Compound  Symmetry  System  Functional  Remark  Result
AsHoO$_4$  I4$_1$/amd  As-on-Ho antisite  r2SCAN with HSE06 band edges  further charges may be stable  emission linewidth at 300 K for electron capture by the +1 charge state 0.61 eV
AgInMg$_2$Te$_4$  I$\bar{4}$2m  Sn-on-In substitution  r2SCAN+rVV10 with HSE06 band edges  -  PL band width W(300 K) for hole capture by the 0 state 0.28 eV
monoclinic HfO2  P21/c  O vacancy, site 4e at 0.43 0.17 0.66  DD-RSH-CAM  further charges may be stable  PL band width W(300 K) for hole capture by the +1 state 0.68 eV
GaAl3N4  Cm  Al vacancy, site 2a at 0.75 0 0.08  r2SCAN with HSE06 band edges  -  emission linewidth at 300 K for electron capture by the -2 charge state 0.57 eV
Sr2AlNbO6  Fm-3m  Ti on Nb's site  r2SCAN with HSE06 band edges  -  emission linewidth at 300 K for electron capture by the 0 charge state 0.62 eV
InGaS3  Cmc21  interstitial S  r2SCAN+rVV10 with HSE06 band edges  -  emission linewidth at 300 K for electron capture by the +1 charge state 0.35 eV
10H-SZn  -  Zn-site vacancy, Wyck. 2b, frac. coords. 1/3 2/3 0.1  r2SCAN with HSE06 band edges  -  emission linewidth at 300 K for electron capture by the -1 charge state 0.37 eV
petedunnite (CaO$_6$Si$_2$Zn)  C2/c  Li-on-Ca substitution  r2SCAN with HSE06 band edges  further charges may be stable  emission linewidth at 300 K for electron capture by the 0 charge state 0.80 eV
GaO$_4$V  C2/m  Si-on-Ga substitution  r2SCAN with HSE06 band edges  further charges may be stable  PL band width W(300 K) for hole capture by the 0 state 0.63 eV
cubic F$_{10}$KY$_3$  -  Zr-on-Y substitution  r2SCAN with HSE06 band edges  further charges may be stable  PL band width W(300 K) for hole capture by the 0 state 0.77 eV
GaInO$_4$Zn  R3m  Ba-on-In substitution  r2SCAN with HSE06 band edges  further charges may be stable  emission linewidth at 300 K for electron capture by the 0 charge state 0.51 eV
Er$_3$K$_4$O$_8$Sc  R$\bar{3}$m  Zr-on-Er substitution  r2SCAN with HSE06 band edges  further charges may be stable  PL band width W(300 K) for hole capture by the 0 state 0.67 eV